{"compound": "MoCu₂S₄", "space_group": "P-42m", "system": "Mg_Cu", "method": "r2SCAN+rVV10 with HSE06 band edges", "remark": "further charges may be stable", "number of unpaired electrons in the +1 charge state": 0.00, "number of unpaired electrons in the 0 charge state": 1}